First-principles data

At the r²SCAN level, Nb2O3(100) (C2/c) (d_slab = 8.2 Å) shows a specific surface energy of 1.36 J m⁻².
At the r²SCAN+rVV10 with HSE06 band edges level, Ba2Nb5O9(001) on top of tetragonal barium titanate (100) (remark: this method failed a lab check: a barrier's change between two metals on one substrate) shows an n-type Schottky barrier height of 0.140 eV and a p-type Schottky barrier height of 3.14 eV.
At the r²SCAN+rVV10 level, Ca2SeCl2 (R-3m) shows an electron density-of-states effective mass of 2.1 m0, a N_c at room temperature of 7.6e+19 cm⁻³, an energy offset of the second conduction band from the first of 1.32 eV, an effective mass of a hole (m*_h) of 1.5 m0, a DOS effective mass m*_DOS (holes) of 3.8 m0 and an effective density of states in the valence band at room temperature of 1.8e+20 cm⁻³.
According to r²SCAN with spin–orbit coupling, Mn2Pd2PtCu2 (C2/m) has a MAE per unit volume of 0.97 MJ/m³ and a magnetic anisotropy ΔE of 0.29 meV per magnetic atom.
According to HSE06, Sc2O2Se (P-3m1) has a theoretical band-gap energy of 2.10 eV.
According to r²SCAN+rVV10 with HSE06 band edges, a missing Sn atom in Mg4SnSe6 (Cc) (remark: further charges may be stable) has a ZPL (h⁺ capture at q = -2) of 1.83 eV, a d_FC (hole capture, initial charge state -2) of 0.45 eV, an average phonon energy for hole capture in charge state -2 of 22 meV, a lower-bound estimate of the Huang–Rhys parameter S for hole trapping in charge state -2 of 20.1, a classical barrier height E_b for nonradiative h⁺ capture at q = -2 of 1.08 eV and a luminescence band maximum for radiative capture of a hole by the defect with charge -2 of 1.39 eV.
At the r²SCAN+rVV10 level, Rb3InS3 (C2/m) shows a principal component of the electric field gradient at the indium site of 11.5 ×10²¹ V/m², an electric field gradient asymmetry η at the indium nucleus of 0.56, an absolute value of eQV_zz/h at the indium nucleus of 215 MHz and a highest pure quadrupole resonance frequency of indium of 35.0 MHz.
According to r²SCAN+rVV10 with HSE06 band edges, Sn on Sb's site in Na2AuSb (Cmcm) has an unpaired-spin count for q = 0 of 1 and an unpaired-spin count for q = -1 of 0.00.
According to HSE06, hydrogen in an interstitial site at the Si(110)/C49-TiSi2(021) interface (1.19×10¹⁴ cm⁻²) (remark: the contact is strongly strained; an idealized interface; the same calculation in r2SCAN failed its lab check) has an energy of the interstitial configuration in the interior of silicon, measured from the primary interface site of 1.81 eV, an energy difference, interfacial interstitial minus principal interface site of -0.04 eV and an interstitial impurity energy in bulk C49-TiSi2 relative to the main interface site of 1.03 eV.
At the HSE06 with spin–orbit coupling level, LaAuSb2 (P4/nmm) shows an intrinsic Seebeck coefficient along the c axis at 600 K of 36 uV/K and an intrinsic Seebeck coefficient along the c axis at 900 K of 55 uV/K.
At the r²SCAN+rVV10 level, beryllium selenide (110)/zirconium diselenide (0001) shows a work of separation of 0.21 J m⁻², a shortest distance across the interface of 3.42 Å and an interface dipole of -0.09 eV.
According to r²SCAN+rVV10, PtSb(10-10)/strontium oxide (100) has a shortest distance across the interface of 2.03 Å and an interface dipole of 1.70 eV.